First-principles data

| compound | symmetry | method | remark | result |
|---|---|---|---|---|
| Ti-Cu-Au compound Ti2CuAu2 | No. 12 | DFT-r2SCAN | - | magnetic moment 0.00 μB/formula unit |
| CuRhF6 (copper rhodium fluoride) | No. 148 | DFT-HSE06 | - | total magnetic moment 2.0 μB/formula unit |
| Cs3ZnBr5 (cesium zinc bromide) | No. 140 | r2SCAN+rVV10 | - | net moment 0.00 μB/formula unit |
| AlZnIr2Co2V2 | No. 115 | DFT-r2SCAN | - | net magnetic moment per formula unit 0.00 μB |
| La2CoCrO6 (lanthanum cobalt chromium oxide) | No. 148 | PBEsol+U | - | net moment 3.0 μB per formula unit |
| Mn-Co-Ni-Pt compound Mn8CoNiPt6 | No. 132 | DFT-r2SCAN | - | total spin moment 5.52 μB/formula unit |
| ZnGa5Se6 (zinc gallium selenide) | No. 164 | r2SCAN+D4 | - | net magnetic moment 0.00 μB per formula unit |
| aluminum orthotantalate | No. 12 | DFT-r2SCAN | - | net moment 0.00 μB per formula unit |
| Fe-Ni-Au compound FeNi2Au | No. 166 | DFT-r2SCAN | another spin order may be lower | net moment per formula unit 4.47 μB |
| Ca2Rb2SbAs | No. 99 | r2SCAN+rVV10 | - | net moment per formula unit 0.00 μB |
| Ba2Ta2O7 | Cmcm | r2SCAN+rVV10 | - | net moment 0.00 μB/formula unit |
| Zn5SeS4 | No. 82 | r2SCANh | - | net moment 0.00 μB/formula unit |
| Mo-Mn-Zn compound MoMn3Zn4 | No. 123 | DFT-PBE | another spin order may be lower | total magnetic moment 9.23 μB/formula unit |
| La-Y-Co compound La2Y3Co2 | No. 12 | DFT-r2SCAN | - | magnetic moment 0.43 μB per formula unit |
| LiMnF3 (lithium manganese fluoride) | No. 148 | r2SCAN+U | - | magnetic moment per formula unit 0.00 μB |
| Eu2V2O5 | Ima2 | PBE+U | another spin order may be lower | net magnetic moment 10.00 μB per formula unit |
| CaNi2Si5 (calcium nickel silicide) | No. 99 | DFT-r2SCAN | - | magnetic moment per formula unit 0.00 μB |
| NaBaCrF6 | P312 | r2SCAN+U | - | net moment 3.00 μB/formula unit |
| La2Cu2O5 (lanthanum copper oxide) | No. 141 | DFT-r2SCAN | - | net magnetic moment 0.00 μB/formula unit |
| lutetium tungstate | No. 6 | DFT-r2SCAN | - | magnetic moment 0.00 μB per formula unit |
| La-Mg-Co compound La11Mg9Co4 | No. 65 | DFT-r2SCAN | the magnetic order is undecided | magnetic moment 3.46 μB/formula unit |
| VNbO4F2 | No. 14 | r2SCAN+rVV10 | - | total spin moment per formula unit 0.00 μB |
| Ca2Co2As2N | C2/m | DFT-r2SCAN | - | magnetic moment 0.00 μB/formula unit |
| pyrochlore calcium pyrotantalate | - | DFT-HSE06 | - | magnetic moment per formula unit 0.00 μB |